DFT results

| compound | space group | functional | fractional change in magnetic moment per fractional change in volume | bulk modulus under hydrostatic loading [GPa] |
|---|---|---|---|---|
| HfTi2As | Cmcm | r2SCAN | 10.3 | 139 |
| EuAu2Si2 | I4/mmm | r2SCAN | 0.03 | 103 |
| FeNi5 | No. 38 | r2SCAN | 0.58 | 212 |
| La4IrGe3 | No. 25 | r2SCAN | 0.03 | 70.7 |
| MgNb4VO12 | No. 1 | r2SCAN+U | 0.23 | 115 |
| CrCoAs2 | No. 31 | r2SCAN | 1.29 | 89.0 |
| Zr2Ti2Zn | C2/c | r2SCAN | 2.80 | 95.1 |
| Sc7Fe2Te2 | No. 44 | r2SCAN | 1.29 | 69.5 |
| GaMo4Te4Se4 | F-43m | r2SCAN | 0.60 | 65.1 |
| HfZr2Fe9 | No. 166 | r2SCAN | 0.91 | 156 |
| Sr3AlTi2O9 | P-3m1 | r2SCAN | 1.13 | 180 |
| Fe2InO4 | No. 12 | r2SCAN+U | 0.08 | 171 |
| MgCo3Ga2 | No. 123 | r2SCAN | 3.41 | 109 |
| MnNiSi2 | No. 4 | r2SCAN | 2.91 | 184 |
| Ti2TaO6 | No. 102 | r2SCAN+U | 0.21 | 229 |
| NiMnVS4 | No. 74 | r2SCAN | 1.14 | 80.5 |